Computed values

orthorhombic Pd₈Sn₂B [Immm, No. 71] | r2SCAN meta-GGA | lightness in the CIE L*a*b* color space: 79 | a*: 0.00 | CIELAB yellow-blue coordinate b*: 3 | CIELAB chroma C*: 3